Simulation summary

Within DFT (r2SCAN), CaMgSi (space group Pnma) is found to have an average electron effective mass of 0.50 m₀.
RbBaPS4 (space group Pnma) was studied in r²SCAN+rVV10, where its average electron effective mass equals 0.72 m₀.
Within rVV10, LiAgTeBr6 (space group R3) (remark: doubtful) is found to have an average electron effective mass of 0.92 m₀.
MoClI3 (space group P63mc) was studied in r²SCAN+D3(BJ), where its average electron effective mass equals 1.01 m₀.